First-principles data

formula  symmetry  system  experimental value  theory  remark  result
SbP5  Cm, #8  at 300 kelvin  -  r2SCAN+rVV10  -  phonon frequency below which 50% of the heat is carried 77 1/cm; phonon frequency below which 90% of the heat is carried 199 1/cm
AgBi2CuSe4 (silver bismuth copper selenide)  Pmn2_1, #31  -  -  r2SCAN shifted to the HSE06 gap+SOC  -  computed absorption onset energy minus bandgap 0.21 eV; photon energy hν at the 10 per micron onset of direct absorption 1.12 eV; absorption coefficient at 589 nm from direct transitions 30 per μm; ideal PCE at 0.5 μm absorber thickness (direct transitions only) 21.7 %
HfTaNb4N6  P-6m2  -  -  PBEsol  -  volume per atom 11 Å³ per atom
BiPtTe  P213  -  -  r2SCAN+rVV10  -  volume per atom 25 Å³ per atom
Sr-Cu-Ag compound Sr8CuAg2  Cm, #8  -  -  r2SCAN  -  d_NN(Sr–Ag) 3.19 Å; d_NN(Sr–Cu) 3.24 Å
Sr-Ru-Ga compound Sr2Ru2Ga3  C2/m, #12  -  -  r2SCAN  -  density of states at the Fermi level 0.57 per eV per atom
Ca3Al2P4  C2/c  -  -  PET-OMat-S (machine-learned potential)  -  formation energy from the elements -1.0 eV/atom
Mg2VN3  Cmc21  -  -  r2SCAN  -  shear modulus G 58.1 GPa; Young's modulus (Y) 153 GPa; ν 0.31; density 3.27 g cm⁻³; hydrostatic bulk modulus 129 GPa; Ranganathan–Ostoja-Starzewski anisotropy index 1.2
CaB4O6F2  P-1  -  -  r2SCAN  -  net magnetic moment μ 0.0 μ_B/atom
Cs2RbNbTe4 (cesium rubidium niobium telluride)  I-42m, #121  -  -  r2SCAN+rVV10  -  ⟨q_Bader⟩(Cs) 0.77 e; ⟨q_Bader⟩(Rb) 0.80 e; ⟨q_Bader⟩(Nb) 1.39 e; ⟨q_Bader⟩(Te) -0.93 e
Cu3Au-type CrPt3  -  -0.75% equibiaxial strain in (001)  unstrained CrPt3 (Pm-3m): ordered moment = 2.22 μB (for Cr, 300 K, ordered alloy)  HSE06  -  near-Fermi-level density of states (DOS, window half-width ≈ 0.2 eV) 0.643 states/eV per atom; spin polarization near E_F 18.26 %; highest spin moment of any atom 3.414 μ_B; ΔE vs. the undeformed cell -11.70 meV/atom; average in-plane normal stress (+ tensile, − compressive) -2.478 GPa
Li2BeSiSe4  I-4, #82  -  -  r2SCAN shifted to the HSE06 gap  -  long-wavelength limit of the optical refractive index n_∞ 2.27; high-frequency dielectric constant ε_∞ 5.14; n at 589 nm 2.37; optical anisotropy Δn in the long-wavelength limit 0.012; birefringence at 589 nm 0.020; Abbe number 18
amorphous Ge33Te40Se27  -  -  -  r2SCAN+rVV10  a learned potential made the glass  constant-volume specific heat (harmonic approximation, 100 K) 0.192 J/(g K); constant-volume specific heat (harmonic approximation, 150 K) 0.223 J/(g K); constant-volume specific heat (harmonic approximation, 200 K) 0.237 J/(g K); constant-volume specific heat (harmonic approximation, 250 K) 0.244 J/(g K); constant-volume specific heat (harmonic approximation, 300 K) 0.248 J/(g K); constant-volume specific heat (harmonic approximation, 400 K) 0.253 J/(g K)
rhombohedral AgScO2 (0001)/cubic ZnSe (110)  -  -  -  r2SCAN+rVV10  -  interfacial work of separation 1.67 J/m²; shortest interatomic distance across the interface 1.87 Å; interface dipole (ID) -2.38 eV
MnSeF  P3m1, #156  -  -  r2SCAN+rVV10  -  C11 99.8 GPa; C12 53.7 GPa; C13 18.1 GPa; C33 32.9 GPa; C44 6.4 GPa; C14 -1.1 GPa
Na4CoPoO6  P2/c, #13  -  -  r2SCAN+U  -  mean atoms-in-molecules (AIM) basin volume for Na 7.9 Å³; mean atoms-in-molecules (AIM) basin volume for Co 9.7 Å³; mean atoms-in-molecules (AIM) basin volume for Po 12.0 Å³; mean atoms-in-molecules (AIM) basin volume for O 15.3 Å³